Calculated properties

HgCr2O4 (space group Fd-3m) / r²SCAN+U and HSE06 / static dielectric constant κ: 12.3
monoclinic Li2Sc2ZrS6 (space group C2/m, #12) / r2SCAN meta-GGA / calculated bandgap energy: 1.65 eV
orthorhombic KCuUSe3 (space group Cmcm, #63) / r²SCAN+rVV10 / volume per atom: 26.0 Å³ per atom
orthorhombic CaCo5P3 (space group Cmcm, #63) / r2SCAN meta-GGA / electronic density of states at the Fermi level N(E_F): 0.34 per eV per atom